## Th<sub>3</sub>OsTe<sub>2</sub> in C2/m, (131)-oriented surface
r2SCAN results
workfunction: 3.30 eV

## YFeIrO<sub>6</sub> in P-31c
r²SCAN+U results
E<sub>f</sub>: -1.79 eV/atom

## Sb7Te in R3m
vdW-DF-cx results
ρ: 6.59 g cm⁻³
DOS at the Fermi level: 0.48 per eV per atom

## ZnInGaO<sub>4</sub> in R3m, substitutional As on the Ga site, in the growth that favours it most
r²SCAN with HSE06 band edges results
formation energy in the +2 charge state with the Fermi level at the valence band maximum: -3.09 eV

## Sc<sub>5</sub>MgIn<sub>2</sub> in Amm2
r2SCAN results
bulk modulus: 64 GPa

## C18H13Br in P-1
r²SCAN+rVV10 results
elastic modulus c<sub>24</sub>: -2.3 GPa
elastic modulus c<sub>25</sub>: 0.0 GPa
elastic modulus c<sub>26</sub>: 0.0 GPa
elastic modulus c<sub>34</sub>: 1.1 GPa
elastic modulus c<sub>35</sub>: 2.4 GPa
elastic modulus c<sub>36</sub>: 2.1 GPa

## V<sub>2</sub>Pt<sub>3</sub>Zn in P4/mmm
HSE06 results
DOS near E<sub>F</sub> (about ±0.4 eV): 0.401 states/eV per atom

## CuInAl<sub>3</sub>GaS<sub>8</sub> in R3m
PBEsol results
bulk modulus: 90 GPa

## Pb<sub>2</sub>CdI<sub>6</sub> in P-31m, at 3 GPa
HSE06+D3 results
mean atomic volume: 36.0 Å³ per atom

## amorphous Ge–O (33.3 at.% Ge and 66.7 at.% O), substitutional Bi on the Ge site, mean over sites
HSE06 results
remark: this method failed its lab check; a learned potential made the glass
effective correlation energy U_eff at q = 0: 0.73 eV

## GeIn4STe6 in P-3m1, on the lattice of GeSb4STe6
LDA results
DOS near E<sub>F</sub> (about ±0.4 eV): 0.372 states/eV per atom

## C26H32N4NiO4P2S4 in P-1
r²SCAN+rVV10 results
average Bader charge of N: -1.32 e
average Bader charge of H: 0.11 e
average Bader charge of Ni: 1.03 e
average Bader charge of C: 0.16 e
average Bader charge of P: 2.64 e
average Bader charge of O: -1.26 e

## W(110)–TiO2-terminated cubic perovskite-structured SrTiO<sub>3</sub>(001) interface
r²SCAN+rVV10 with HSE06 band edges results
n-type Schottky barrier height: 0.15 eV

## amorphous Al56Si44 oxynitride with 50% N
r²SCAN+rVV10 results
remark: a learned potential made the glass
specific heat capacity in the harmonic approximation at 100 K: 0.199 J g⁻¹ K⁻¹
specific heat capacity in the harmonic approximation at 150 K: 0.363 J g⁻¹ K⁻¹
specific heat capacity in the harmonic approximation at 200 K: 0.511 J g⁻¹ K⁻¹
specific heat capacity in the harmonic approximation at 250 K: 0.637 J g⁻¹ K⁻¹
specific heat capacity in the harmonic approximation at 300 K: 0.741 J g⁻¹ K⁻¹
specific heat capacity in the harmonic approximation at 400 K: 0.891 J g⁻¹ K⁻¹

## Ga<sub>2</sub>InAsSb<sub>2</sub> in Imm2, +3% uniaxial strain along [001]
r2SCAN results
E<sub>strain</sub>: 4.860 meV atom⁻¹
stress along the uniaxial loading direction (positive for tension): 1.864 GPa

## K2NiF4-type Ca<sub>2</sub>SiO<sub>4</sub>, O vacancy, site 4c at 0 0.5 0
r²SCAN with HSE06 band edges results
remark: further charges may be stable
FWHM at 300 K of the luminescence from hole capture by a centre of charge +1: 0.79 eV

## CaCu<sub>3</sub>Si<sub>2</sub> in P6<sub>3</sub>/mmc
SevenNet-0 (machine-learned potential) results
remark: without LO-TO splitting
top zone-centre optical mode: 309 cm⁻¹

## Sr<sub>2</sub>GeF<sub>8</sub> in C2/m, mobile electrons
r²SCAN + spin-orbit coupling results
max. power factor/τ (T = 300 K): 3.5 ×10¹⁰ W/(m K² s)
max. power factor/τ (T = 600 K): 9.6 ×10¹⁰ W/(m K² s)
max. power factor/τ (T = 900 K): 17 ×10¹⁰ W/(m K² s)

## Mn3SiC in Cmcm
r2SCAN results
mean atomic volume: 10.9 Å³ per atom

## KPO<sub>3</sub>NH<sub>3</sub> in P2<sub>1</sub>/c
r2SCAN results
mean Bader basin volume V<sub>Bader</sub> of K: 19.8 Å^3
mean Bader basin volume V<sub>Bader</sub> of P: 3.2 Å^3
mean Bader basin volume V<sub>Bader</sub> of O: 18.6 Å^3
mean Bader basin volume V<sub>Bader</sub> of N: 14.8 Å^3
mean Bader basin volume V<sub>Bader</sub> of H: 2.4 Å^3

## Ra<sub>6</sub>S<sub>5</sub> in C2/m
r²SCAN+rVV10 results
number of electrons in occupied 3p states per S atom: 5.5
centre of gravity of the occupied S 3p states with respect to the Fermi energy: -3.49 eV

## NbPSe in Immm
r2SCAN results
interband contribution to ε<sub>2</sub> at 0.5 eV: 23
interband contribution to ε<sub>2</sub> at 0.75 eV: 18
interband contribution to ε<sub>2</sub> at 1 eV: 21
interband contribution to ε<sub>2</sub> at 1.25 eV: 18
interband contribution to ε<sub>2</sub> at 1.5 eV: 17
interband contribution to ε<sub>2</sub> at 2 eV: 14

## Zr<sub>2</sub>Ag in C2/m
r2SCAN results
width of the photon-energy range with hyperbolic dispersion: 0.00 eV
average imaginary part of the interband relative permittivity (800–2500 nm): 41

## B2 YCd in Pm-3m, (111)-oriented surface, half a layer of Cd termination above Y
r2SCAN results
workfunction: 3.25 eV

## TiTa4W3 in Pmmm
r2SCAN results
average Bader charge of Ti: 1.05 e
average Bader charge of Ta: 0.40 e
average Bader charge of W: -0.89 e

## Ba7In3N2 in Cmmm
r2SCAN results
principal EFG component V<sub>zz</sub> at the N site: -0.63 ×10²¹ V/m²
N-site field-gradient asymmetry parameter: 0.31
N NQCC (absolute value): 0.309 MHz
highest N NQR frequency: 0.256 MHz

## KCrP<sub>2</sub>O<sub>5</sub>S<sub>2</sub> in C2
r2SCAN results
energy above the convex hull: 43 meV atom⁻¹
cohesive energy: 4.78 eV/atom
ρ: 2.41 g cm⁻³

## Ru3S8 in R-3
r2SCAN results
Re(ε) at 633 nm: 14
ε<sub>2</sub> at 633 nm: 5.2

## Tm2Mn2Co15 in R-3m
r2SCAN results
modulus of rigidity: 66 GPa
elastic modulus: 174 GPa

## HfSe<sub>2</sub>(0001)/AlNbO<sub>4</sub>(20-1) junction
r²SCAN+rVV10 results
work of interfacial separation: 0.190 J m-2
shortest interatomic distance across the interface: 2.88 angstrom
interfacial dipole energy: -0.215 eV

## NiPdCuAl in I-4m2
r2SCAN results
number of electrons in occupied 3d states per Ni atom: 9.0
centre of gravity of the occupied Ni 3d states with respect to the Fermi energy: -1.63 eV
number of electrons in occupied 4d states per Pd atom: 9.4
centre of gravity of the occupied Pd 4d states with respect to the Fermi energy: -3.90 eV
number of electrons in occupied 3d states per Cu atom: 9.7
centre of gravity of the occupied Cu 3d states with respect to the Fermi energy: -2.92 eV

## HgPdF4 in P21/c
r2SCAN results
average Bader charge of Hg: 1.36 e
average Bader charge of Pd: 1.33 e
average Bader charge of F: -0.67 e